Calculated properties

r2SCAN predicts that Mg2 O5 Te1 (C2/c) has a vibrational free energy at 50 K of 76 meV/atom, a vibrational free energy at 100 K of 76 meV/atom, a vibrational free energy at 200 K of 69 meV/atom, a vibrational free energy at 298 K of 57 meV/atom, a vibrational free energy at 600 K of -16 meV/atom and a vibrational free energy at 1000 K of -167 meV/atom.